Simulation summary

Ga3B2As4Sb (Cm, no. 8) by r2SCAN => ⟨d_NN⟩ (Ga site, 4-fold coordination) 2.441 angstrom